Simulation summary

Within r2SCAN, VMn₅Ga₂ (I4/mmm, no. 139) is found to have a calculated Eg of 0.00 eV.
Within HSE06, C10H14O4Ni (P-1) is found to have a calculated Eg of 3.82 eV.
Within HSE06, Ta3S4 (C2/m) is found to have a calculated Eg of 0.00 eV.
Within HSE06, C₂₆H₁₆N₄O₄ (P-1, no. 2) is found to have a calculated Eg of 2.41 eV.
Within r2SCAN, Zr₂FeCu (P4/mmm, no. 123) is found to have a calculated Eg of 0.00 eV.
Within r2SCAN, Co₂UN₂ (R-3m, no. 166) is found to have a calculated Eg of 0.00 eV.
LaAu6Al (P4/mmm) was studied in HSE06, where its calculated Eg equals 0.00 eV.
FeNiSi (P6₃/mmc, no. 194) was studied in HSE06, where its calculated Eg equals 0.00 eV.
LiCu2PSe4 (I-42m) was studied in r2SCANh, where its calculated Eg equals 1.88 eV.
Ru₂Rh₆Pt (C2/m, no. 12) was studied in HSE06, where its calculated Eg equals 0.00 eV.
Within WC, Ti3Ni (P4/mmm) is found to have a calculated Eg of 0.00 eV.
Within HSE06, CuHg₂NiF₈ (P-1, no. 2) is found to have a calculated Eg of 3.18 eV.
A disordered solid solution of ZnGeP₁.₂₅As₀.₇₅ (I-42d, no. 122) was studied in HSE06, where its calculated Eg equals 1.73 eV.
Aurivillius-phase calcium bismuth tantalate (Cmc2₁, no. 36) was studied in DD-r2SCANH with spin-orbit coupling, where its calculated Eg equals 4.66 eV.
Tl2IBr (P4/mmm) was studied in HSE06, where its calculated Eg equals 2.31 eV.
Al4ZrTi2O12 (R-3) (-1.5% uniaxial strain along [11-20]) was studied in PBEsol, where its calculated Eg equals 3.18 eV.